ordered Ba<sub>0.75</sub>Sr<sub>0.25</sub>O (space group No. 65), N substituting for O (N<sub>O</sub>), 4h site at (0.26, 0, 0.5) / r²SCAN with HSE06 band edges / (0/-) CTL above the VBM 2.07 eV / (0/-) CTL below the CBM 1.33 eV
Rb2(OH)Br (space group P21/m), self-trapped electron / r²SCAN+rVV10 (remark: no self-trapped carrier was found) / trapping energy E<sub>trap</sub> 0.00 eV
cesium tungsten sulfide Cs<sub>2</sub>WS<sub>4</sub> (space group No. 11) / r²SCAN+rVV10 / zz component of the W electric-field-gradient tensor in its principal axis system -2.38 ×10²¹ V/m² / asymmetry parameter of the electric field gradient at W 0.01
intermetallic IrPd<sub>4</sub>Zn<sub>5</sub> (space group No. 123) / r2SCAN / ρλ figure of merit along the worst transport axis 22.5 ×10⁻¹⁶ Ω m²
sodium cobalt oxide Na<sub>4</sub>Co<sub>7</sub>O<sub>14</sub> (space group No. 174) / HSE06 / calculated minimum direct band gap 2.37 eV
copper silver tin antimonide Cu<sub>3</sub>Ag<sub>3</sub>Sn<sub>2</sub>Sb<sub>2</sub> (space group No. 6) / r²SCAN+SOC / formation energy from the elements 0.13 eV per atom
strontium lead telluride Sr<sub>4</sub>PbTe<sub>5</sub> (space group No. 139) / optB88-vdW (remark: doubtful: it includes the strain energy of another functional's geometry) / formation energy from the elements -1.57 eV per atom
ZrH<sub>2</sub>Te (space group No. 160) / r2SCAN / shear modulus G 59.0 GPa / Young modulus 145 GPa / ν 0.23 / density ρ 6.44 g/cm³ / bulk modulus 88.8 GPa / elastic anisotropy (universal index) 0.53
intermetallic Sc<sub>3</sub>TaIr<sub>4</sub> (space group No. 139) / r2SCAN / formation energy from the elements -0.93 eV per atom
cubic ScSe(100) deposited on bcc Mo(111) / r²SCAN+rVV10 / work of separation (WoS) 2.37 J/m^2 / shortest interatomic distance across the interface 2.54 Å / work function difference (ScSe minus Mo) -0.75 eV
Mo2S3Te (space group P2/m), sheet, 2 layers / r²SCAN+D3(BJ) / cleaving energy 0.48 J/m^2
Mg2Zn2SSe3 (space group P3m1) / PBEsol / min. optical phonon freq. at Γ (imag. as negative) 36.59 cm-1
hafnium sulfide HfS<sub>3</sub> (space group No. 11), conduction-band electrons / HSE06 + SOC / thermoelectric power at 900 K and a carrier density of 1e+18 cm⁻³ -631 uV/K / thermoelectric power at 900 K and a carrier density of 1e+19 cm⁻³ -432 uV/K / thermoelectric power at 900 K and a carrier density of 1e+20 cm⁻³ -237 uV/K / thermoelectric power at 900 K and a carrier density of 1e+21 cm⁻³ -93 uV/K
Sr6YCr(BO3)6 (space group R-3), at 300 K / r²SCAN+U / median mean free path of heat-carrying phonons 24 nm / median phonon group velocity (heat-carrying modes) 3.0 km/s / τ<sub>median</sub> of heat-conducting phonons 6.0 ps
intermetallic Zr<sub>2</sub>IrGa (space group No. 11) / r2SCAN / elastic constant C<sub>11</sub> 241 GPa / elastic constant C<sub>12</sub> 107 GPa / elastic constant C<sub>13</sub> 96.0 GPa / elastic constant C<sub>22</sub> 219 GPa / elastic constant C<sub>23</sub> 143 GPa / elastic constant C<sub>33</sub> 159 GPa
calcium bismuth oxide Ca<sub>4</sub>Bi<sub>2</sub>O (space group No. 139), self-localized hole / r²SCAN+rVV10 (remark: no self-trapped carrier was found) / trapping energy E<sub>trap</sub> 0.00 eV
Ag<sub>2</sub>SbAlTe<sub>4</sub> (space group No. 5) / PBEsol (remark: doubtful: it relaxed to a cell whose proportions differ from the given one's by over 8%) / calculated E<sub>g</sub>^dir 0.923 eV
intermetallic Co<sub>2</sub>RhNi<sub>3</sub>Mg<sub>6</sub> (space group No. 71) / HSE06 / cell volume per atom 13.7 Å³ per atom
intermetallic TiCuAuGa (space group No. 216) / r2SCAN / distance between the nearest copper and gold atoms 2.69 Å / distance between the nearest titanium and gold atoms 2.69 Å / distance between the nearest titanium and gallium atoms 2.69 Å
cobalt palladium sulfide CoPd<sub>2</sub>S<sub>4</sub> (space group No. 74) / r2SCAN / cell volume per atom 16.8 Å³ per atom
MgCd4S5 (space group Imm2) / PBEsol / cell volume per atom 24.2 Å³ per atom
NaSi3BO8 (space group P-1) / PBE / formation energy from the elements -2.63 eV per atom
full-Heusler Mn<sub>2</sub>TiSi / r2SCAN / Mn magnetic moment 1.33 μB / Ti magnetic moment -0.51 μB / Si magnetic moment -0.06 μB
BaSrRhO3 (space group C2/m) / r2SCAN / asymptotic Curie temperature 360 K